Calculations on NaLiV2O6 (C2/c) with HSE06 yield a calculated lowest direct band-gap energy E$_{dir}$ of 4.722 eV.
With r2SCAN, we obtain for a (331)-oriented surface of Sr$_{2}$PdAu intermetallic (No. 225) an E$_{surf}$ of 0.6 J/m^2.
Calculations on Ta4GeSi7 (Imm2) with r2SCAN yield a D$_{calc}$ of 9.333 g/cc, an average distance from each atom to its closest neighbor of 2.672 Å, a unit-cell edge length a of 4.648 Å, a lattice constant b of 9.287 Å, a unit-cell edge length c of 8.186 Å and an average bond length from Ta to its 10 closest atoms of 2.703 Å.
With PBE, we obtain for AgPd3 (Pm-3m) a formation energy from the elements of 0.0 eV/atom.
With r2SCAN, we obtain for W$_{7}$Os$_{3}$B$_{2}$C$_{6}$ (No. 156) a mean atomic volume of 11 Å^3/atom.
With r2SCAN, we obtain for TmNi2Sn (Fm-3m, cubic) (nonmagnetic calculation) a mean atomic volume of 16 Å^3/atom.
With r2SCAN, we obtain for the gallium indium phosphide Ga$_{2}$InP$_{3}$ (No. 156) a hole effective mass (harmonic mean over directions) of 0.229 m₀.
With r2SCAN, we obtain for Ca$_{8}$Si$_{19}$O$_{40}$F$_{12}$ (No. 3) a high-frequency dielectric constant ε$_{∞}$ of 2.34, a minimum optical phonon frequency at q = 0 of 30 cm⁻¹ and a highest optical phonon frequency for q → 0 including the nonanalytic term of 1229 cm⁻¹.
With G0W0@r2SCAN, we obtain for the holmium gallium sulfide Ho$_{3}$GaS$_{6}$ (No. 36) (remark: 4f levels left out) a calculated direct–fundamental quasiparticle gap difference (G₀W₀, electron–hole interaction neglected) of 0.02 eV.
With PBE activation and segregation energies in a Korhonen-type stress, solute and void model, we obtain for Cu–0.3 at.% In alloy (80 nm grain size, Σ5(310) GBs) a log10 of the time-to-failure (TTF) in h of 4.22.
Calculations on a 2D sheet of In$_{4}$Te$_{2}$SeS (No. 8) (2 ML) with PET-MAD-S 1.6+D3(BJ) (machine-learned potential) yield a cleavage energy of 0.3 J/m^2.
With VASP (PBE), we obtain for C in Ga30In6N36 a transition level referenced to the VBM of 0.5197 eV, a log10(c$_{p}$) of -6.15 cm³/s, a DLTS peak position of 239 K and a luminescence photon energy of 1.92 eV.